Simulation summary

We ran r2SCAN+rVV10 on LiBeP [P4/nmm] and found that its dn_avg/dP is 7.18 10⁻³ per GPa, its maximum stress-optic coefficient is 48.06 per TPa, its highest AO figure of merit for longitudinal acoustic waves is 6.46 10⁻¹⁵ s³/kg and its Brillouin figure (n⁷p²/ρv)_max is 1084 10⁻⁹ m² s/kg.